TaB2(0001) (P6/mmm)/BaSiN2(010) (Cmce) junction
functional: r2SCAN+rVV10
shortest distance across: 3.15 Å
interface dipole: 4.27 eV

hexagonal Ca3Ag [P-6m2]
functional: BEEF-vdW
bulk modulus: 20 GPa